DFT results

Task: estimate the r²SCAN result for beta-YB₃H₁₂.
Answer: Cv (T = 50 K) 19 J/(mol K), Cv (T = 100 K) 56 J/(mol K), Cv (T = 200 K) 109 J/(mol K), Cv (T = 298 K) 149 J/(mol K), Cv (T = 600 K) 238 J/(mol K) and Cv (T = 1000 K) 309 J/(mol K)

Q: What does r2SCAN+U give for spinel Fe₂CoO₄ [Fd3̄m]?
A: The Cv (T = 50 K) is 13.3 J/(mol K), the Cv (T = 100 K) is 47.6 J/(mol K), the Cv (T = 200 K) is 105.7 J/(mol K), the Cv (T = 298 K) is 135.1 J/(mol K), the Cv (T = 600 K) is 163.1 J/(mol K) and the Cv (T = 1000 K) is 170.1 J/(mol K).
Experiment gives Fe2CoO4 (Fd-3m) a heat capacity of 37.454 cal/(mol K) (298 K).

Q: What does r²SCAN give for HfLiRbS₃ [Cmcm]?
A: The Cv (T = 50 K) is 40.8 J/(mol K), the Cv (T = 100 K) is 79.8 J/(mol K), the Cv (T = 200 K) is 118.2 J/(mol K), the Cv (T = 298 K) is 133.2 J/(mol K), the Cv (T = 600 K) is 145.2 J/(mol K) and the Cv (T = 1000 K) is 148.2 J/(mol K).

Task: estimate the r²SCAN result for AuZnF₆ [P2₁/c].
Answer: Cv (T = 50 K) 40.8 J/(mol K), Cv (T = 100 K) 92.0 J/(mol K), Cv (T = 200 K) 146.4 J/(mol K), Cv (T = 298 K) 170.4 J/(mol K), Cv (T = 600 K) 191.2 J/(mol K) and Cv (T = 1000 K) 196.0 J/(mol K)

Task: estimate the r2SCAN+rVV10 result for Ba5P2O2 [Fmmm].
Answer: Cv (T = 50 K) 97.2 J/(mol K), Cv (T = 100 K) 158.4 J/(mol K), Cv (T = 200 K) 200.7 J/(mol K), Cv (T = 298 K) 212.4 J/(mol K), Cv (T = 600 K) 221.4 J/(mol K) and Cv (T = 1000 K) 223.2 J/(mol K)

Task: estimate the r2SCAN+rVV10 result for PaIn₂Br₆ [P2₁/c].
Answer: Cv (T = 50 K) 150.3 J/(mol K), Cv (T = 100 K) 195.3 J/(mol K), Cv (T = 200 K) 216.0 J/(mol K), Cv (T = 298 K) 220.5 J/(mol K), Cv (T = 600 K) 223.2 J/(mol K) and Cv (T = 1000 K) 224.1 J/(mol K)

Task: estimate the r2SCAN+U result for VTaZrO₆ [P4₂nm].
Answer: Cv (T = 50 K) 21.6 J/(mol K), Cv (T = 100 K) 65.7 J/(mol K), Cv (T = 200 K) 135.0 J/(mol K), Cv (T = 298 K) 171.0 J/(mol K), Cv (T = 600 K) 207.9 J/(mol K) and Cv (T = 1000 K) 217.8 J/(mol K)

Task: estimate the r²SCAN result for TlCsO₂ [R3̄m].
Answer: Cv (T = 50 K) 32.0 J/(mol K), Cv (T = 100 K) 57.2 J/(mol K), Cv (T = 200 K) 82.0 J/(mol K), Cv (T = 298 K) 90.8 J/(mol K), Cv (T = 600 K) 97.2 J/(mol K) and Cv (T = 1000 K) 98.8 J/(mol K)

Q: What does r2SCAN+rVV10 give for LiO₈ [P2/m]?
A: The Cv (T = 50 K) is 46.8 J/(mol K), the Cv (T = 100 K) is 109.8 J/(mol K), the Cv (T = 200 K) is 161.1 J/(mol K), the Cv (T = 298 K) is 178.2 J/(mol K), the Cv (T = 600 K) is 201.6 J/(mol K) and the Cv (T = 1000 K) is 213.3 J/(mol K).

Task: estimate the r2SCAN+U result for CsCrV2O7 [P2/c].
Answer: Cv (T = 50 K) 34 J/(mol K), Cv (T = 100 K) 84 J/(mol K), Cv (T = 200 K) 158 J/(mol K), Cv (T = 298 K) 201 J/(mol K), Cv (T = 600 K) 250 J/(mol K) and Cv (T = 1000 K) 265 J/(mol K)

Q: What does r²SCAN give for Ca₂NH [Fd3̄m]?
A: The Cv (T = 50 K) is 8.0 J/(mol K), the Cv (T = 100 K) is 29.6 J/(mol K), the Cv (T = 200 K) is 60.0 J/(mol K), the Cv (T = 298 K) is 75.6 J/(mol K), the Cv (T = 600 K) is 92.0 J/(mol K) and the Cv (T = 1000 K) is 96.8 J/(mol K).

Q: What does r²SCAN give for InCa₆O₈ [Fm3̄m]?
A: The Cv (T = 50 K) is 32 J/(mol K), the Cv (T = 100 K) is 126 J/(mol K), the Cv (T = 200 K) is 262 J/(mol K), the Cv (T = 298 K) is 316 J/(mol K), the Cv (T = 600 K) is 358 J/(mol K) and the Cv (T = 1000 K) is 369 J/(mol K).

Task: estimate the r2SCAN+U result for LiMnBO3 [P-6].
Answer: Cv (T = 50 K) 11.4 J/(mol K), Cv (T = 100 K) 36.0 J/(mol K), Cv (T = 200 K) 75.0 J/(mol K), Cv (T = 298 K) 98.4 J/(mol K), Cv (T = 600 K) 129.0 J/(mol K) and Cv (T = 1000 K) 141.0 J/(mol K)

Task: estimate the r²SCAN result for Zr₂ON₂ [I4/mmm].
Answer: Cv (T = 50 K) 13.5 J/(mol K), Cv (T = 100 K) 38.0 J/(mol K), Cv (T = 200 K) 73.5 J/(mol K), Cv (T = 298 K) 93.0 J/(mol K), Cv (T = 600 K) 114.5 J/(mol K) and Cv (T = 1000 K) 121.0 J/(mol K)

Q: What does r2SCAN+rVV10 give for ordered Mg₀.₂Cd₀.₈Se [R3m]?
A: The Cv (T = 50 K) is 20.6 J/(mol K), the Cv (T = 100 K) is 35.4 J/(mol K), the Cv (T = 200 K) is 45.2 J/(mol K), the Cv (T = 298 K) is 47.6 J/(mol K), the Cv (T = 600 K) is 49.4 J/(mol K) and the Cv (T = 1000 K) is 49.6 J/(mol K).

Q: What does r²SCAN give for Ba₇BiB₆O₁₈ [R3̄]?
A: The Cv (T = 50 K) is 163 J/(mol K), the Cv (T = 100 K) is 326 J/(mol K), the Cv (T = 200 K) is 480 J/(mol K), the Cv (T = 298 K) is 566 J/(mol K), the Cv (T = 600 K) is 701 J/(mol K) and the Cv (T = 1000 K) is 758 J/(mol K).

Task: estimate the r²SCAN result for CdZn3S4 [P-43m].
Answer: Cv (T = 50 K) 52.8 J/(mol K), Cv (T = 100 K) 107.2 J/(mol K), Cv (T = 200 K) 163.2 J/(mol K), Cv (T = 298 K) 181.6 J/(mol K), Cv (T = 600 K) 194.4 J/(mol K) and Cv (T = 1000 K) 197.6 J/(mol K)

Task: estimate the r2SCAN+rVV10 result for BiSe₂ [C2/m].
Answer: Cv (T = 50 K) 38.1 J/(mol K), Cv (T = 100 K) 59.7 J/(mol K), Cv (T = 200 K) 70.2 J/(mol K), Cv (T = 298 K) 72.6 J/(mol K), Cv (T = 600 K) 74.4 J/(mol K) and Cv (T = 1000 K) 74.7 J/(mol K)

Task: estimate the r²SCAN result for calcite-type InBO₃ [R3̄c].
Answer: Cv (T = 50 K) 10.0 J/(mol K), Cv (T = 100 K) 31.0 J/(mol K), Cv (T = 200 K) 61.0 J/(mol K), Cv (T = 298 K) 79.0 J/(mol K), Cv (T = 600 K) 105.5 J/(mol K) and Cv (T = 1000 K) 116.5 J/(mol K)

Task: estimate the r²SCAN result for NaP₂ [C2/m].
Answer: Cv (T = 50 K) 17.7 J/(mol K), Cv (T = 100 K) 39.0 J/(mol K), Cv (T = 200 K) 58.2 J/(mol K), Cv (T = 298 K) 66.0 J/(mol K), Cv (T = 600 K) 72.3 J/(mol K) and Cv (T = 1000 K) 73.8 J/(mol K)

Task: estimate the r²SCAN result for AgCuF4 [P21/c].
Answer: Cv (T = 50 K) 33.0 J/(mol K), Cv (T = 100 K) 73.2 J/(mol K), Cv (T = 200 K) 115.2 J/(mol K), Cv (T = 298 K) 131.4 J/(mol K), Cv (T = 600 K) 144.6 J/(mol K) and Cv (T = 1000 K) 147.6 J/(mol K)

Task: estimate the r2SCAN+U result for MnSrO₂I [Cmcm].
Answer: Cv (T = 50 K) 35.5 J/(mol K), Cv (T = 100 K) 63.0 J/(mol K), Cv (T = 200 K) 90.5 J/(mol K), Cv (T = 298 K) 104.5 J/(mol K), Cv (T = 600 K) 118.5 J/(mol K) and Cv (T = 1000 K) 122.5 J/(mol K)

Q: What does r2SCAN+rVV10 give for BiAlBr6 [P-1]?
A: The Cv (T = 50 K) is 106.4 J/(mol K), the Cv (T = 100 K) is 151.2 J/(mol K), the Cv (T = 200 K) is 180.0 J/(mol K), the Cv (T = 298 K) is 189.6 J/(mol K), the Cv (T = 600 K) is 196.8 J/(mol K) and the Cv (T = 1000 K) is 198.4 J/(mol K).

Q: What does r²SCAN give for La₂OS₂ [Cmc2₁]?
A: The Cv (T = 50 K) is 31.0 J/(mol K), the Cv (T = 100 K) is 70.0 J/(mol K), the Cv (T = 200 K) is 103.5 J/(mol K), the Cv (T = 298 K) is 114.0 J/(mol K), the Cv (T = 600 K) is 122.0 J/(mol K) and the Cv (T = 1000 K) is 123.5 J/(mol K).